DFT results

Cd$_4$O$_3$Te (P$\bar{4}$3m, cubic), start: HSE06 by G0W0 from HSE06 with spin-orbit coupling => energy margin of the class assignment at the G0W0 level 0.28 eV, E$_{inv}$ (G0W0, negative for inverted bands) -0.28 eV, lasting inversion energy from one-shot GW -0.28 eV